DFT results

- Al2Ni5Pt (Pbam): r2SCAN+SOC spin-only magnetisation 0.22 T
- MgMnN2 (Pnma), double counting: following, bands: r2scan, kelvin: 600: r2SCAN+DMFT at 600 K smaller of the magnetic-ion shares of the valence and conduction band edge states in DMFT, taken as 0 when no gap exists or a wide band sets it 0.00 %
- Mg2VO3(PO4) (Cm), neutral P vacancy, P-rich: DFT (r2SCAN) formation energy 11.85 eV
- Br3Cs2F2Rb3 (I4/mmm): r2SCAN+rVV10 shifted to the HSE06 gap refractive index for 589 nm light polarised normal to the c axis 1.59, index of refraction for c-polarized light (589 nm) 1.58
- Cu2LaLuO2Se2 (P4mm), uniaxial ε_[100] = -2.4%, ε_⊥ = 0: DFT (PBEsol) lowest zone-center optical phonon frequency (negative if imaginary) 59.58 1/cm
- P6/mmm HfB2(11-20) on R-3m NaInS2(10-14): r2SCAN+rVV10 (remark: this method failed a lab check: work of separation) W_sep 1.62 J/m²
- Li2NpO6Sc (R3): r2SCAN shifted to the HSE06 gap refractive index for 589 nm light polarised normal to the c axis 2.27, index of refraction for c-polarized light (589 nm) 2.28
- AlCuS4Zn2 (I-42m): DFT (r2SCAN) mean force-constant self-term for Cu 61 N/m, mean force-constant self-term for Zn 111 N/m, mean force-constant self-term for Al 205 N/m, mean force-constant self-term for S 167 N/m